DFT results

Compound & Symmetry & Case & Functional & Remark & Result \\
\hline
GeS2 & I-42d & interstitial Ge, in the growth that favours it most & r2SCAN with HSE06 band edges & - & defect formation energy at the valence band maximum (q = +4) -1.28 eV; defect formation energy at the valence band maximum (q = +3) -1.44 eV; defect formation energy at the valence band maximum (q = +2) -1.57 eV; defect formation energy at the valence band maximum (q = +1) 0.81 eV; defect formation energy at the valence band maximum (q = 0) 2.07 eV; defect formation energy at the valence band maximum (q = -1) 4.85 eV \\
orthorhombic CdP$_{2}$ & - & cadmium vacancy, in the growth that favours it most & r2SCAN with HSE06 band edges & further charges may be stable & defect formation energy at the valence band maximum (q = +2) 3.38 eV; defect formation energy at the valence band maximum (q = 0) 3.01 eV; defect formation energy at the valence band maximum (q = -1) 3.22 eV; defect formation energy at the valence band maximum (q = -2) 3.79 eV \\
orthorhombic HgCdS$_{2}$ & Pmn2$_{1}$ & cadmium vacancy, in the growth that favours it most & r2SCAN+rVV10 with HSE06 band edges & - & defect formation energy at the valence band maximum (q = +4) 0.72 eV; defect formation energy at the valence band maximum (q = +2) 0.71 eV; defect formation energy at the valence band maximum (q = +1) 1.52 eV; defect formation energy at the valence band maximum (q = 0) 1.77 eV; defect formation energy at the valence band maximum (q = -2) 3.27 eV \\
Sr3AlSb3 & Cmce & Mg on Al's site, in the growth that favours it most & r2SCAN+rVV10 with HSE06 band edges & - & defect formation energy at the valence band maximum (q = 0) 0.89 eV; defect formation energy at the valence band maximum (q = -1) 0.92 eV \\
Cd4BeS5 & I-4 & Cl on S's site, site 2c at 0 0.5 0.25, in the growth that favours it most & r2SCAN with HSE06 band edges & - & defect formation energy at the valence band maximum (q = +1) -1.46 eV; defect formation energy at the valence band maximum (q = 0) 1.10 eV; defect formation energy at the valence band maximum (q = -1) 4.23 eV \\
cubic HfOS & P2$_{1}$3 & oxygen on the sulfur site, in the growth that favours it most & r2SCAN with HSE06 band edges & - & defect formation energy at the valence band maximum (q = 0) 1.52 eV \\
monoclinic Y$_{2}$O$_{3}$ & - & yttrium self-interstitial, in the growth that favours it most & r2SCAN with HSE06 band edges & - & defect formation energy at the valence band maximum (q = +3) -8.94 eV; defect formation energy at the valence band maximum (q = +2) -4.42 eV; defect formation energy at the valence band maximum (q = +1) 0.45 eV \\
tetragonal AgMg$_{2}$InS$_{4}$ & I$\bar{4}$2m & nitrogen-for-sulfur substitution, in the growth that favours it most & r2SCAN with HSE06 band edges & - & defect formation energy at the valence band maximum (q = +2) 3.63 eV; defect formation energy at the valence band maximum (q = 0) 3.71 eV; defect formation energy at the valence band maximum (q = -1) 4.82 eV \\
orthorhombic Sr$_{2}$MgBiSb & Cmc2$_{1}$ & hydrogen in an interstitial position, in the growth that favours it most & r2SCAN+rVV10 with HSE06 band edges & - & defect formation energy at the valence band maximum (q = +1) 1.09 eV; defect formation energy at the valence band maximum (q = -1) 1.74 eV \\
2H-Ge & - & single vacancy, in the growth that favours it most & r2SCAN with HSE06 band edges & In silicon so small a cell misses the pairing of the vacancy's bonds, so +1 comes out stable, which it isn't, and in r2SCAN the levels were 0.4 eV off & defect formation energy at the valence band maximum (q = 0) 2.82 eV; defect formation energy at the valence band maximum (q = -1) 2.83 eV; defect formation energy at the valence band maximum (q = -2) 2.91 eV; defect formation energy at the valence band maximum (q = -3) 3.48 eV; defect formation energy at the valence band maximum (q = -4) 4.29 eV \\
orthorhombic BaSi$_{6}$ON$_{8}$ & Imm2 & manganese-for-silicon substitution, site 8e at 0.2 0.34 0.97, in the growth that favours it most & r2SCAN with HSE06 band edges & - & defect formation energy at the valence band maximum (q = -1) 4.73 eV; defect formation energy at the valence band maximum (q = -2) 7.85 eV; defect formation energy at the valence band maximum (q = -3) 13.28 eV \\
cuspidine-type Pr$_{4}$Ga$_{2}$O$_{9}$ & - & praseodymium vacancy, site 4e at 0.17 0.62 0.57, in the growth that favours it most & r2SCAN with HSE06 band edges & further charges may be stable & defect formation energy at the valence band maximum (q = -3) 10.62 eV \\
tetragonal CdZn$_{4}$Se$_{5}$ & I$\bar{4}$m2 & zinc self-interstitial, in the growth that favours it most & r2SCAN with HSE06 band edges & further charges may be stable & defect formation energy at the valence band maximum (q = +2) -0.74 eV; defect formation energy at the valence band maximum (q = +1) 1.11 eV; defect formation energy at the valence band maximum (q = 0) 2.81 eV \\
orthorhombic LaMg$_{2}$NbN$_{4}$ & Pmn2$_{1}$ & lanthanum vacancy, in the growth that favours it most & r2SCAN with HSE06 band edges & further charges may be stable & defect formation energy at the valence band maximum (q = -1) 8.89 eV; defect formation energy at the valence band maximum (q = -2) 9.48 eV; defect formation energy at the valence band maximum (q = -3) 10.87 eV \\
RbTmP4O12 & P21/c & F on O's site, site 4e at 0.37 0.03 0.34, in the growth that favours it most & r2SCAN with HSE06 band edges & - & defect formation energy at the valence band maximum (q = +1) -2.78 eV; defect formation energy at the valence band maximum (q = 0) 2.57 eV; defect formation energy at the valence band maximum (q = -1) 6.67 eV \\
monoclinic Zn$_{3}$Se$_{2}$S & Cc & hydrogen in an interstitial position, in the growth that favours it most & r2SCAN with HSE06 band edges & - & defect formation energy at the valence band maximum (q = +1) 0.69 eV; defect formation energy at the valence band maximum (q = -1) 4.17 eV \\
ZrO2 & P42/nmc & As on O's site, in the growth that favours it most & r2SCAN with HSE06 band edges & further charges may be stable & defect formation energy at the valence band maximum (q = 0) 5.97 eV; defect formation energy at the valence band maximum (q = -1) 9.14 eV \\
rhombohedral Sr$_{2}$Zr$_{7}$O$_{16}$ & R$\bar{3}$ & fluorine-for-oxygen substitution, site 18f at 0.01 0.28 0.96, in the growth that favours it most & r2SCAN with HSE06 band edges & further charges may be stable & defect formation energy at the valence band maximum (q = +1) -3.88 eV \\
ZnSe2O5 & Pbcn & In on Zn's site, in equilibrium with the phases into which the crystal would decompose & r2SCAN with HSE06 band edges & further charges may be stable & defect formation energy at the valence band maximum (q = +1) -1.46 eV \\
Mg3SeS2 & Immm & N on S's site, in the growth that favours it most & r2SCAN with HSE06 band edges & further charges may be stable & defect formation energy at the valence band maximum (q = +1) 2.38 eV; defect formation energy at the valence band maximum (q = 0) 2.36 eV; defect formation energy at the valence band maximum (q = -1) 2.76 eV \\
orthorhombic Y$_{2}$Mo$_{3}$O$_{12}$ & Pba2 & magnesium-for-yttrium substitution, site 4c at 0.19 0.5 0.47, in the growth that favours it most & r2SCAN with HSE06 band edges & - & defect formation energy at the valence band maximum (q = +1) 1.42 eV; defect formation energy at the valence band maximum (q = 0) 2.51 eV; defect formation energy at the valence band maximum (q = -1) 3.96 eV \\
tetragonal SrWO$_{4}$ & P4/nbm & lanthanum-for-strontium substitution, in the growth that favours it most & r2SCAN with HSE06 band edges & further charges may be stable & defect formation energy at the valence band maximum (q = +1) -3.63 eV; defect formation energy at the valence band maximum (q = 0) 0.61 eV \\
orthorhombic Cu$_{3}$SbS$_{4}$ & Pmn2$_{1}$ & sulfur on the antimony site, in the growth that favours it most & r2SCAN with HSE06 band edges & further charges may be stable & defect formation energy at the valence band maximum (q = -1) 1.37 eV \\
ZnGa$_{2}$O$_{4}$ spinel & - & gallium vacancy, in the growth that favours it most & r2SCAN with HSE06 band edges & - & defect formation energy at the valence band maximum (q = +2) 4.14 eV; defect formation energy at the valence band maximum (q = +1) 4.97 eV; defect formation energy at the valence band maximum (q = -2) 9.43 eV; defect formation energy at the valence band maximum (q = -3) 12.06 eV \\
cubic IrAs$_{3}$ & Im$\bar{3}$ & arsenic vacancy, in the growth that favours it most & r2SCAN with HSE06 band edges & further charges may be stable & defect formation energy at the valence band maximum (q = -1) 3.49 eV; defect formation energy at the valence band maximum (q = -2) 3.67 eV \\
monoclinic DyMoO$_{4}$Cl & C2/m & chlorine on the oxygen site, site 8j at 0.2 0.31 0.15, in the growth that favours it most & r2SCAN with HSE06 band edges & - & defect formation energy at the valence band maximum (q = +1) -0.87 eV; defect formation energy at the valence band maximum (q = 0) 1.54 eV \\
AgScS2 & P-3m1 & Mg on Sc's site, in the growth that favours it most & r2SCAN with HSE06 band edges & - & defect formation energy at the valence band maximum (q = +1) 1.87 eV; defect formation energy at the valence band maximum (q = 0) 1.16 eV; defect formation energy at the valence band maximum (q = -1) 1.18 eV \\
monoclinic Cu$_{3}$In$_{2}$GaSe$_{6}$ & C2 & magnesium-for-copper substitution, site 2b at 0 0.25 0.5, in the growth that favours it most & r2SCAN with HSE06 band edges & - & defect formation energy at the valence band maximum (q = +1) -0.37 eV; defect formation energy at the valence band maximum (q = 0) 0.57 eV \\
trigonal Ba$_{3}$MgTa$_{2}$O$_{9}$ & P$\bar{3}$m1 & potassium-for-barium substitution, site 2d at 1/3 2/3 0.34, in the growth that favours it most & r2SCAN with HSE06 band edges & further charges may be stable & defect formation energy at the valence band maximum (q = +1) 1.43 eV; defect formation energy at the valence band maximum (q = 0) 1.33 eV; defect formation energy at the valence band maximum (q = -1) 2.03 eV \\
Ba2MgAs2 & Cmc21 & interstitial As, in the growth that favours it most & r2SCAN+rVV10 with HSE06 band edges & - & defect formation energy at the valence band maximum (q = +2) 1.32 eV; defect formation energy at the valence band maximum (q = +1) 0.92 eV; defect formation energy at the valence band maximum (q = 0) 1.61 eV; defect formation energy at the valence band maximum (q = -1) 2.41 eV; defect formation energy at the valence band maximum (q = -2) 4.47 eV \\
2H-SnS$_{2}$ & P$\bar{3}$m1 & tin on the sulfur site, in the growth that favours it most & r2SCAN+rVV10 with HSE06 band edges & further charges may be stable & defect formation energy at the valence band maximum (q = -2) 6.56 eV \\
rhombohedral RbTmO$_{2}$ & R$\bar{3}$m & chlorine-for-oxygen substitution, in the growth that favours it most & r2SCAN with HSE06 band edges & further charges may be stable & defect formation energy at the valence band maximum (q = 0) 4.60 eV \\